Formula & Space group & Case & Method & Workfunction [eV] \\
\hline
MoRuB$_4$ (molybdenum ruthenium boride) & Pmmn & (101)-oriented surface & r²SCAN & 4.56 \\
(100)-oriented In$_2$CuPS$_2$ surface & I$\bar{4}$m2 & In2CuPS2 termination above In2CuPS2 & r²SCAN & 4.49 \\
Ti-Pt-Ag-Al compound Ti2PtAgAl2 & P-6m2 & (11-20)-oriented surface, 6.6 Å film & HSE06 & 4.79 \\
Sc$_5$In$_2$O$_2$ (scandium indium oxide) & Imma & (001)-oriented surface & r²SCAN & 3.47 \\
(100)-oriented C15 Co$_2$Sc surface & - & 2 Co termination above Sc & r²SCAN & 4.07 \\
Mg2Pd3Cu & P-3m1 & (0001) surface, ending in half a plane of Pd over Mg & r²SCAN & 3.79 \\
LaRhGe (lanthanum rhodium germanide) & C2/m & (110)-oriented surface, 8.2-Å-thick slab & r²SCAN & 4.03 \\
Ba$_5$Ga$_5$Sn intermetallic & P$\bar{6}$m2 & (10$\bar{1}$0)-oriented surface, Ga termination above Ba$_2$Sn & r²SCAN & 2.79 \\
(110)-oriented Hf$_3$C$_2$N surface & I4/mmm & - & r²SCAN & 3.12 \\
Hf2ZrN & Cmmm & (110) surface, ending in Hf over N & r²SCAN & 3.49 \\
(110)-oriented quadruple perovskite Ru$_4$Cu$_3$PrO$_{12}$ surface & - & 2 O termination above O & r²SCAN & 4.63 \\
LaCoAl$_4$ intermetallic & Pmma & (100)-oriented surface, Al termination above Al and LaCoAl & r²SCAN & 4.53 \\
Fe2Rh4ZnGa & P4/mmm & (100) surface, ending in FeRh2Ga over FeRh2Zn & r²SCAN & 4.65 \\
ScC (scandium carbide) & Pnma & (111)-oriented surface & r²SCAN & 2.99 \\
Fe4Al3Si & P-1 & (1-10) surface & r²SCAN & 4.58 \\
Ba$_2$LaAg$_6$ intermetallic & - & thin (10$\bar{1}$0)-oriented layer, thickness ≈ 7 Å, indexed as {11-20} in the underlying hexagonal cell, Cd substituted for the outermost Ag & r²SCAN & 3.16 \\
Nb4WMo3 & P4/mmm & (001) surface, ending in Mo over Nb, Mo, Nb and Mo & r²SCAN & 3.79 \\
Sc$_2$ZrPd intermetallic & P4/mmm & (110)-oriented surface, 11.6-Å-thick slab & TM & 3.56 \\
La3Ga2Sn3 & Cmcm & (001) surface, ending in Ga over 2 La & r²SCAN & 3.26 \\
CoIr$_4$ intermetallic & I4/m & (101)-oriented surface, half a layer of Co termination above Ir & r²SCAN & 4.93 \\
HfNbTi$_3$C$_5$ (hafnium niobium titanium carbide) & I4mm & (110)-oriented surface, 4.4-Å-thick slab & r²SCAN & 3.48 \\
TiWN$_2$ (titanium tungsten nitride) & P3m1 & (11$\bar{2}$0)-oriented surface, 7.6-Å-thick slab & r²SCAN & 3.67 \\
Nb$_2$WMo intermetallic & - & thin (110)-oriented layer, film thickness ~9 Å & r²SCAN & 4.56 \\
ScHfCu & I4mm & (110) surface, 6.7 Å film & r²SCAN+SOC & 3.44 \\